Within r2SCAN, Sc14HfIn (P4/mmm) is found to have a partial DOS of Sc 3d states at EF per eV and Sc atom of 1.14, a partial DOS of Hf 5d states at EF per eV and Hf atom of 1.08, a partial DOS of In 5s states at EF per eV and In atom of 0.011 and a partial DOS of In 5p states at EF per eV and In atom of 0.22.

Within r2SCAN, Sc3Ag (Immm) is found to have a partial DOS of Sc 3d states at EF per eV and Sc atom of 1.17 and a partial DOS of Ag 4d states at EF per eV and Ag atom of 0.091.

Within r2SCAN, Sr2Ir5B4 (Fmmm) is found to have a partial DOS of Sr 4d states at EF per eV and Sr atom of 0.18, a partial DOS of Ir 5d states at EF per eV and Ir atom of 0.39 and a partial DOS of B 2p states at EF per eV and B atom of 0.32.

CaFe2Al10 (Cmcm) was studied in r2SCAN, where its partial DOS of Ca 3d states at EF per eV and Ca atom equals 0.13, its partial DOS of Fe 3d states at EF per eV and Fe atom equals 0.48 and its partial DOS of Al 3p states at EF per eV and Al atom equals 0.10.

Within r2SCAN, MgTi2Ir5B2 (P4/mbm) is found to have a partial DOS of Ti 3d states at EF per eV and Ti atom of 0.32, a partial DOS of Ir 5d states at EF per eV and Ir atom of 0.17 and a partial DOS of B 2p states at EF per eV and B atom of 0.040.

Within r2SCAN, ScNiRhZn (F-43m) is found to have a partial DOS of Sc 3d states at EF per eV and Sc atom of 0.40, a partial DOS of Ni 3d states at EF per eV and Ni atom of 0.53, a partial DOS of Rh 4d states at EF per eV and Rh atom of 0.32 and a partial DOS of Zn 3d states at EF per eV and Zn atom of 0.008.

LaMgZnIn2 (I-4m2) was studied in r2SCAN, where its partial DOS of La 5d states at EF per eV and La atom equals 0.59, its partial DOS of La 4f states at EF per eV and La atom equals 0.066, its partial DOS of Zn 3d states at EF per eV and Zn atom equals 0.006, its partial DOS of In 5s states at EF per eV and In atom equals 0.016 and its partial DOS of In 5p states at EF per eV and In atom equals 0.28.

Within r2SCAN, PdPt2Ge4 (C2/m) is found to have a partial DOS of Pd 4d states at EF per eV and Pd atom of 0.19, a partial DOS of Pt 5d states at EF per eV and Pt atom of 0.20, a partial DOS of Ge 4s states at EF per eV and Ge atom of 0.061 and a partial DOS of Ge 4p states at EF per eV and Ge atom of 0.29.